r2SCAN gives H(i)-P(Si) in HfSiO4 (hafnium silicate) (I41/amd) (remark: some electrons of P_Si–H_i(-4) may be the host's own; some electrons of P_Si(-3) may be the host's own) a binding energy (positive if they attract) (P_Si(-3) + H_i(-1) → P_Si–H_i(-4)) of -0.16 eV.
HSE06 gives O(As)-In(Ga) in ZB gallium arsenide (remark: the host may rearrange around O_As(-1)) a binding energy (positive if they attract) (Fermi level at the conduction band's bottom) of 0.54 eV.
HSE06 predicts that H(i)-H(i) in α-tin monoxide has a binding energy (positive if they attract) (H_i(+1) + H_i(+1) → H_i–H_i(+2)) of 0.21 eV and a binding energy (positive if they attract) (H_i(+1) + H_i(+1) + 2 e⁻ → H_i–H_i(0)) of 1.28 eV.
r2SCAN predicts that Ti(Hf)-Ga(Hf) in HfZrO4 (HZO) (Pc) (ordered mixed crystal) (remark: the host may rearrange around Ga_Hf–Ti_Hf(+1); the host may rearrange around Ga_Hf(+1)) has a binding energy (positive if they attract) (Ga_Hf(+1) + Ti_Hf(0) → Ga_Hf–Ti_Hf(+1)) of 0.30 eV.
r2SCAN predicts that Si(Zr)-N(O) in monoclinic zirconia (P21/c) (remark: N_O–Si_Zr(+4) has rearranged away from the named sites) has a binding energy (positive if they attract) (N_O(+4) + Si_Zr(0) → N_O–Si_Zr(+4)) of 2.19 eV.
HSE06 predicts that Al on Sn's site next to Zn on Sn's site in rutile SnO2 (P42/mnm) (remark: the host may rearrange around Al_Sn–Zn_Sn(0)) has a binding energy (positive if they attract) (between neutral defects) of 1.25 eV.
HSE06 predicts that Be on Al's site next to a vacancy of Al in wurtzite AlN (P63mc) (remark: Be_Al–v_Al(+1) can rearrange into a lower defect; the host may rearrange around Be_Al–v_Al(+1); Be_Al–v_Al can rearrange into a lower defect; v_Al can rearrange into a lower defect) has a binding energy (positive if they attract) (Be_Al(0) + v_Al(+1) → Be_Al–v_Al(+1)) of 1.17 eV.
HSE06 gives Li(i)-Ag(Zn) in wurtzite zinc oxide a binding energy (positive if they attract) (Fermi level at the valence band's top) of 0.03 eV, a binding energy (positive if they attract) (Fermi level at mid-gap) of 0.83 eV, a binding energy (positive if they attract) (Fermi level at the conduction band's bottom) of 0.83 eV and a binding energy (positive if they attract) (between neutral defects) of 2.23 eV.
r2SCAN gives V(W)-V(W) in 2H-tungsten diselenide (remark: the host may rearrange around v_W–v_W(-1)) a binding energy (positive if they attract) (v_W(-1) + v_W(0) → v_W–v_W(-1)) of 2.22 eV.
HSE06 gives Mo on In's site next to Zn on In's site in bixbyite In2O3 (Ia-3) a binding energy (positive if they attract) (Mo_In(+3) + Zn_In(-1) → Mo_In–Zn_In(+2)) of 1.39 eV and a binding energy (positive if they attract) (Mo_In(+2) + Zn_In(-1) → Mo_In–Zn_In(+1)) of 1.03 eV.
r2SCAN predicts that Al on B's site next to N on B's site in h-BN (P63/mmc) (remark: some electrons of Al_B–N_B(-2) may be the host's own; the host may rearrange around Al_B–N_B(-2); some electrons of Al_B(-2) may be the host's own) has a binding energy (positive if they attract) (Al_B(-2) + N_B(0) → Al_B–N_B(-2)) of 1.19 eV.
HSE06 predicts that V(W)-V(S) in 2H-tungsten disulfide (P63/mmc) (remark: a lower state of v_S–v_W(-1) may be missing) has a binding energy (positive if they attract) (Fermi level at mid-gap) of 2.06 eV.